DFT results

PET-OMAD-S (machine-learned potential) run on cubic Al₄As₃N [P4̄3m] finished: volume of the conventional unit cell (Z = 1) = 151.9 Å³
HSE run on triclinic Cu₃Mo₂O₉ [P1̄] finished: volume of the unit cell (28 atoms) = 395.1 Å³
r²SCAN run on monoclinic ScSb₂S₄Br [C2/m] finished: unit cell volume (16 atoms) = 396.7 Å³, volume per atom = 24.79 Å³
r²SCAN run on monoclinic Lu₄Si₆P₃N₁₇ [Cm] finished: unit cell volume (60 atoms) = 726.6 Å³